DFT results

Task: estimate the r2SCAN result for Mg6InGa5 (Immm).
Answer: conventional cell volume (24 atoms) 460.3 Å³ and volume per atom 19.18 Å³